{"compound": "IrNiSi₃V", "space_group": "R3m, rhombohedral", "method": "MACE-MPA-0 (machine-learned potential)", "bulk elastic modulus [GPa]": 154}
{"compound": "Ca₃HfN₆Zr₂", "space_group": "C2/m, monoclinic", "method": "DFT (r2SCAN)", "high-frequency dielectric constant": 8.43, "ionic permittivity": 63.1, "refractive index n": 2.90, "birefringence magnitude": 0.295, "reflectance R (hν < Eg)": 0.238, "electronic polarizability [Å³ per formula unit]": 26.9}
{"compound": "I₄NaRbTl₂", "space_group": "P2/m, monoclinic", "method": "r2SCAN shifted to the HSE06 gap + spin-orbit coupling", "refractive index n (λ → ∞)": 2.08, "high-frequency dielectric constant": 4.32, "589 nm refractive index": 2.20, "long-wavelength refractive-index anisotropy": 0.013, "birefringence at a wavelength of 589 nm": 0.014, "reciprocal dispersive power": 12}
{"compound": "Ba₂H₄Pd", "space_group": "Pnma, orthorhombic", "method": "DFT (r2SCAN)", "average Bader volume per Ba atom [Å3]": 27.3, "average Bader volume per Pd atom [Å3]": 23.6, "average Bader volume per H atom [Å3]": 10.0}
{"compound": "AgCrF6", "space_group": "P-1", "method": "r2SCAN+U", "specific heat at constant volume at 298 K [J g⁻¹ K⁻¹]": 0.599}
{"compound": "CsS₂Yb", "space_group": "P6₃/mmc, hexagonal", "system": "temperature: 300 K", "method": "r2SCAN+rVV10", "median group velocity of heat-carrying phonons along the direction of highest thermal conductivity [km s⁻¹]": 1.2, "median lifetime of heat-carrying phonons along the direction of highest thermal conductivity [ps]": 20}
{"compound": "SrCaAl2", "space_group": "Amm2", "method": "DFT (r2SCAN)", "electric field gradient (EFG) Vzz at strontium nuclei [×10²¹ V/m²]": -1.49, "Sr-site field-gradient asymmetry parameter": 0.44, "Sr NQCC (absolute value) [MHz]": 11.0, "max. NQR freq. (Sr) [MHz]": 1.80, "electric field gradient (EFG) Vzz at calcium nuclei [×10²¹ V/m²]": -0.07, "Ca-site field-gradient asymmetry parameter": 0.72}
{"compound": "ordered Mg₀.₄Zn₀.₆Se", "space_group": "R3m, rhombohedral", "method": "r2SCAN+D3(BJ)", "directionally averaged hole effective mass (harmonic mean) [m_0]": 0.424}
{"compound": "Ag2PdO3", "space_group": "Cm", "system": "temperature: 900, bands: hse06, carriers: electrons, doping: 19", "method": "r2SCAN's bands fitted to HSE06's (with spin-orbit coupling)", "HSE06 band gap of the underlying bands, including spin–orbit coupling [eV]": 1.39}
{"compound": "Ba3CuTa2O9", "space_group": "C2/m", "method": "r2SCAN+U", "mean atomic volume [Å3/atom]": 13.8}
{"compound": "O₆₆.₆₇Hf₃₃.₃₃ glass", "system": "Hf-site Cr, mean across sites", "method": "hybrid DFT (HSE06)", "remark": "this method failed its lab check; a learned potential made the glass", "transition level ε(+1/0) measured from the VBM [eV]": 1.40, "transition level ε(+1/0) measured down from the CBM [eV]": 4.22, "transition level ε(0/-1) measured from the VBM [eV]": 2.00, "transition level ε(0/-1) measured down from the CBM [eV]": 3.62}
{"compound": "TaW", "space_group": "C2/m, monoclinic", "method": "DFT (r2SCAN)", "bulk elastic modulus [GPa]": 255}
{"compound": "K3ScH5F", "space_group": "P1", "method": "G0W0+BSE", "binding energy of the lowest Q = 0 exciton [eV]": 2.106, "photon energy of the first optically allowed exciton resonance [eV]": 4.583, "index of refraction n at a wavelength of 589 nm accounting for electron-hole attraction": 1.672}
{"compound": "amorphous Hf63Zr37 oxide", "method": "r2SCAN+rVV10", "remark": "a learned potential made the glass", "constant-volume specific heat (harmonic approximation, 500 K) [J g⁻¹ K⁻¹]": 0.375, "constant-volume specific heat (harmonic approximation, 600 K) [J g⁻¹ K⁻¹]": 0.388}
{"compound": "AuIrRhZn₃Zr₃", "space_group": "P3, trigonal", "system": "Ir-site In, 1 out of 6", "method": "DFT (r2SCAN)", "substitutional energy [eV]": 1.51}
{"compound": "AlPd₈Se₂", "space_group": "C2/m, monoclinic", "method": "DFT (r2SCAN)", "ρ × λ (worst axis) [×10⁻¹⁶ Ω m²]": 27.3}